According to PBE, Be1 Li1 P1 in #129 has a unit-cell volume (Z = 2) of 77.94 Å³ and a volume per atom of 12.99 Å³.

At the PET-OMat-S (machine-learned potential) level, LiSc4Ir2 in R-3m shows a unit cell volume (hexagonal axes, Z = 3) of 405.5 Å³.

At the r²SCAN level, CdAl5O8 in F-43m shows a volume of the conventional unit cell (Z = 4) of 566.2 Å³.

At the r²SCAN level, Hf15 O32 Re1 in #1 shows a unit-cell volume of 550.6 Å³, a number of atoms in the cell of 48 and a volume per atom of 11.47 Å³.

According to r²SCAN, NaAgHgO2 in I4mm has a unit cell volume of 155.9 Å³, a number of atoms in the cell of 10 and a volume per atom of 15.59 Å³.

At the PBE+D3 level, As1 Ga2 P1 in #156 shows a unit cell volume (4 atoms) of 88.66 Å³ and a volume per atom of 22.17 Å³.

According to r2SCAN+rVV10, I6 Li2 Mn1 in #148 has a unit cell volume (hexagonal axes) of 852.4 Å³, a number of formula units Z of 3 and a volume per atom of 31.57 Å³.

According to PBE, Co3 Ni1 Ru1 in #107 has a unit-cell volume (10 atoms) of 117.2 Å³.

According to PBEsol, Cu1 Ru1 Sc1 Sn1 in #216 has a cell volume V (Z = 4) of 255.9 Å³.

According to GFN1-xTB (tight binding), Ga5P4Sb in R3m has a unit cell volume (hexagonal axes) of 710.7 Å³ and a number of formula units Z of 3.

At the PBE level, B2 Ir2 Zn1 in #139 shows a unit cell volume (10 atoms) of 113.3 Å³ and a volume per atom of 11.33 Å³.

According to r²SCAN, IrPd6Pt9P2 in C2/m has a unit-cell volume (Z = 2) of 536.4 Å³.

According to revTPSS, Ga1 Ge1 Mn2 in #225 has a unit-cell volume of 194.5 Å³ and a number of formula units Z of 4.

At the SevenNet-0 (machine-learned potential) level, Cu3 S4 in #227 shows a conventional cell volume (56 atoms) of 928.4 Å³.

At the HSE06 level, Cl6 In2 Rb1 Sc1 in #146 shows a conventional cell volume (hexagonal axes, 30 atoms) of 1013 Å³.

At the r²SCAN level, Ni1 P1 Zr2 in #11 shows a unit cell volume of 133.8 Å³ and a number of formula units Z of 2.

At the vdW-DF2 level, Cu1 Li1 Sc2 Se4 in #121 shows a unit cell volume (Z = 2) of 435.2 Å³.

According to r²SCAN, ThPd4Al8 in I4/mmm has a conventional cell volume of 426.4 Å³ and a number of formula units Z of 2.

According to r²SCAN, RbCl2F in P4/mmm has a unit cell volume (Z = 1) of 107.8 Å³.

At the r²SCAN level, Pb4Se3Te in Cmmm shows a unit cell volume of 492.8 Å³ and a number of formula units Z of 2.

At the r²SCAN level, Mg2Zn2SSeTe2 in P-4 shows a cell volume of 424.7 Å³ and a number of atoms in the cell of 16.

According to PET-OMAD-S (machine-learned potential), Si1 Sn1 in #160 has a cell volume V (hexagonal axes, 42 atoms) of 1130 Å³.

According to MACE-MPA-0 (machine-learned potential), Cs4Pd2TeSe3 in Pm has a cell volume of 353.0 Å³ and a number of atoms in the cell of 10.

According to r²SCAN, Be3 O5 Sr2 in #150 has a unit cell volume (10 atoms) of 124.0 Å³.

At the r²SCAN level, Li2 Sn5 Sr3 in #127 shows a unit cell volume (20 atoms) of 554.0 Å³.

According to r²SCAN, β1-NdMg3 has a volume of the unit cell of 405.8 Å³ and a number of formula units Z of 4.

At the r²SCAN level, B8 N8 O6 Ti3 in #143 shows a volume of the conventional unit cell of 262.5 Å³ and a number of atoms in the cell of 25.

At the HSE06 level, Au1 Ba2 Si1 in #160 shows a cell volume (hexagonal axes, 12 atoms) of 481.4 Å³.

According to MACE-MPA-0 (machine-learned potential), In1 Ni2 in #12 has a volume of the conventional unit cell of 169.8 Å³, a number of formula units Z of 4 and a volume per atom of 14.15 Å³.

According to rev-vdW-DF2, ThSi2-type yttrium disilicide has a unit cell volume (12 atoms) of 230.4 Å³ and a volume per atom of 19.20 Å³.

According to r²SCAN, LuTi2Al2Ga2 in Imm2 has a unit cell volume (14 atoms) of 244.1 Å³.

According to vdW-DF2, NbCo2Si in Fm-3m has a cell volume (Z = 4) of 214.1 Å³.